Calculated properties

We ran HSE06 on a K_i center in baddeleyite-type hafnium dioxide (remark: further charges may be stable) and found that its (+1/0) level relative to the valence band maximum is 5.18 eV and its (+1/0) level's depth below the conduction band minimum is 0.54 eV.

When an As_Si center in chalcopyrite zinc silicon phosphide is calculated with HSE06, the (+1/0) level relative to the valence band maximum is 1.56 eV, the (+1/0) level's depth below the conduction band minimum is 0.42 eV, the (0/-1) level relative to the valence band maximum is 1.94 eV and the (0/-1) level's depth below the conduction band minimum is 0.05 eV.

When a Nb_Hf center in HfBa2O4 (I4/mmm) is calculated with HSE06, the (+1/0) level relative to the valence band maximum is 3.68 eV, the (+1/0) level's depth below the conduction band minimum is 1.18 eV, the (0/-1) level relative to the valence band maximum is 4.47 eV and the (0/-1) level's depth below the conduction band minimum is 0.38 eV.

When Zn vacancy in Mg2CdZnO4 (I-42m) is calculated with r²SCAN with HSE06 band edges (remark: further charges may be stable), the (-1/-2) level relative to the valence band maximum is 2.26 eV and the (-1/-2) level's depth below the conduction band minimum is 0.73 eV.

We ran HSE06 on a Zr_Tm center in thulium oxyiodide (P4/nmm) (remark: 4f levels left out) and found that its (+1/0) level relative to the valence band maximum is 3.00 eV and its (+1/0) level's depth below the conduction band minimum is 1.28 eV.

We ran PBE0 on the C_O–Nb_Zr complex in monoclinic zirconium oxide (P2_1/c) and found that its (+3/-1) level relative to the valence band maximum is 3.10 eV and its (-1/-2) level relative to the valence band maximum is 5.19 eV.

When a N_S center in CuLa3GeS7 (P6_3) (Wyckoff position 6c at (0.11, 0.59, 0.73)) is calculated with DD-RSH-CAM (remark: further charges may be stable), the (0/-1) level relative to the valence band maximum is 1.29 eV and the (0/-1) level's depth below the conduction band minimum is 1.77 eV.

When a Se_i center in AgTmSe2 (P2_12_12_1) is calculated with r²SCAN with HSE06 band edges (remark: 4f levels left out), the (0/-2) level relative to the valence band maximum is 1.26 eV and the (0/-2) level's depth below the conduction band minimum is 0.79 eV.

We ran HSE06 on a N_i center in non-crystalline Al40O60 (at.%) (mean across sites) (remark: this method failed its lab check; a learned potential made the glass) and found that its (+1/0) level relative to the valence band maximum is 1.77 eV, its (+1/0) level's depth below the conduction band minimum is 3.70 eV, its (0/-1) level relative to the valence band maximum is 2.80 eV, its (0/-1) level's depth below the conduction band minimum is 2.66 eV, its (-1/-2) level relative to the valence band maximum is 3.27 eV and its (-1/-2) level's depth below the conduction band minimum is 2.19 eV.

When a F_O center in V3BiSr2O11 (P-1) (Wyckoff position 2i (0.08, 0.26, 0.97)) is calculated with r²SCAN with HSE06 band edges, the (+1/0) level relative to the valence band maximum is 2.88 eV and the (+1/0) level's depth below the conduction band minimum is 1.17 eV.

We ran r²SCAN with HSE06 band edges on an Al_Mg center in magnesium chromate (Cmcm) (remark: further charges may be stable) and found that its (+1/0) level relative to the valence band maximum is 2.62 eV and its (+1/0) level's depth below the conduction band minimum is 1.16 eV.

When a S_Cl center in Tb2SiCl2 (P-3m1) is calculated with r²SCAN+rVV10 with HSE06 band edges (remark: 4f levels left out), the (0/-1) level relative to the valence band maximum is 0.03 eV and the (0/-1) level's depth below the conduction band minimum is 0.16 eV.

We ran r²SCAN with HSE06 band edges on a Nb_Sn center in cassiterite (stannic oxide) (remark: further charges may be stable) and found that its (+1/0) level relative to the valence band maximum is 2.65 eV.

We ran PBE0 on the P_Si–V_Si complex in β-silicon nitride (remark: P_Si–v_Si(-5) may not be converged; P_Si–v_Si can rearrange into a lower defect) and found that its (-3/-5) level relative to the valence band maximum is 6.09 eV.

We ran HSE06 on the C_N–Ti_Al complex in 2H-aluminum nitride and found that its (+1/0) level relative to the valence band maximum is 0.68 eV, its (+1/0) level's depth below the conduction band minimum is 4.92 eV, its (0/-1) level relative to the valence band maximum is 4.71 eV and its (0/-1) level's depth below the conduction band minimum is 0.89 eV.

When the Al_Si–P_Si complex in hafnium orthosilicate (I4_1/amd) is calculated with r²SCAN (remark: Al_Si–P_Si(-2) has rearranged away from the named sites; Al_Si–P_Si(-4) has rearranged away from the named sites; some electrons of Al_Si–P_Si(-4) may be the host's own), the (-2/-4) level relative to the valence band maximum is 5.87 eV.

When a Si_Ga center in AlGaF6 (R-3) is calculated with r²SCAN with HSE06 band edges (remark: further charges may be stable), the (+1/0) level relative to the valence band maximum is 7.27 eV and the (+1/0) level's depth below the conduction band minimum is 1.65 eV.

When interstitial H in La2WO6 (Pmn21) is calculated with DD-RSH-CAM, the (+1/0) level relative to the valence band maximum is 4.29 eV, the (+1/0) level's depth below the conduction band minimum is 1.32 eV, the (0/-1) level relative to the valence band maximum is 4.78 eV and the (0/-1) level's depth below the conduction band minimum is 0.84 eV.

We ran HSE06 on a Ti_Ta center in lithium tantalate (Pnma) (remark: further charges may be stable) and found that its (+1/-1) level relative to the valence band maximum is 0.90 eV and its (+1/-1) level's depth below the conduction band minimum is 3.35 eV.

We ran HSE06 on a V_N center in Al2ZnGeN4 (I-42m) and found that its (+3/+2) level relative to the valence band maximum is 0.35 eV, its (+3/+2) level's depth below the conduction band minimum is 3.88 eV, its (+2/+1) level relative to the valence band maximum is 0.44 eV, its (+2/+1) level's depth below the conduction band minimum is 3.79 eV, its (+1/0) level relative to the valence band maximum is 3.47 eV and its (+1/0) level's depth below the conduction band minimum is 0.76 eV.

When Na on Ca's site next to a vacancy of Ca in CaF2 (Fm-3m) is calculated with r²SCAN (remark: Na_Ca–v_Ca(-3) may not be converged), the (-2/-3) level relative to the valence band maximum is 1.85 eV.

We ran HSE06 on a H_i center in AgBaAs (P6_3/mmc) (remark: further charges may be stable) and found that its (+1/-1) level relative to the valence band maximum is 0.01 eV and its (+1/-1) level's depth below the conduction band minimum is 0.67 eV.

We ran HSE06 on a Fe_Sb center in Ba2GeSb4S10 (P4_2/mbc) (Wyckoff position 8h (0.04, 0.84, 0)) and found that its (0/-1) level relative to the valence band maximum is 0.64 eV, its (0/-1) level's depth below the conduction band minimum is 1.22 eV, its (-1/-3) level relative to the valence band maximum is 1.56 eV and its (-1/-3) level's depth below the conduction band minimum is 0.30 eV.

We ran DD-RSH-CAM on a Mg_Sc center in InScO3 (R-3) and found that its (0/-1) level relative to the valence band maximum is 1.76 eV and its (0/-1) level's depth below the conduction band minimum is 4.17 eV.